Task: estimate the HSE result for zinc incorporated on the platinum sublattice in tetragonal diplatinum silicide (Pt2Si) [I4/mmm] (with 6.25% zinc).
Answer: DOS within ~0.4 eV of EF 0.249 states/eV per atom

Q: What does LDA give for orthorhombic lanthanum cobalt arsenide LaCo2As2 [Fmmm]?
A: The DOS within ~0.4 eV of EF is 0.831 states/eV per atom, the spin polarization P close to the Fermi level is -17.53 % and the maximum spin magnetic moment on a single atom is 0.762 μ_B.

Q: What does MS-PBEl give for tantalum incorporated on the niobium sublattice (site 2 of 3) in monoclinic niobium tungsten sulfide Nb3WS8 [Cm] (1/9 substitution)?
A: The DOS within ~0.4 eV of EF is 0.538 states/eV per atom.

Q: What does r2SCAN+rVV10 give for Y2Rh3Si [R-3m]?
A: The DOS within ~0.4 eV of EF is 0.479 states/eV per atom.

Q: What does SG4 give for bromine incorporated on the sulfur sublattice (site 2 of 7) in monoclinic TaW3S7Se [Cm] (1/14 substitution) (remark: doubtful: the average over energy may be far from the value at the Fermi level itself, and can even change the other way)?
A: The DOS within ~0.4 eV of EF is 0.224 states/eV per atom.

Q: What does optB86b-vdW give for BaIrPtS6 [P312]?
A: The DOS within ~0.4 eV of EF is 0.802 states/eV per atom.

Task: estimate the r²SCAN result for Ge substituting for Al in Heusler NbCo2Al [Fm-3m] (1 in 8).
Answer: DOS within ~0.4 eV of EF 0.199 states/eV per atom, spin polarization P close to the Fermi level 93.62 %, net spin magnetic moment per cell 17 μ_B and maximum spin magnetic moment on a single atom 1.241 μ_B

Q: What does GGA-PBEsol give for LiCa5Ag5Sn [Imm2]?
A: The DOS within ~0.4 eV of EF is 0.538 states/eV per atom.